DFT results

When a neutral zinc-site vacancy (site 2 of 6) in ordered ZnS0.5Se0.5 [#6] (calculated in a cell of 24 atoms) is calculated with HSE06 (remark: doubtful: the run may have ended in a false, metastable or unconverged electronic or spin state), the calculated largest gap near EF is 2.771 eV and the calculated E_gap (HOMO-LUMO) is 0.000 eV.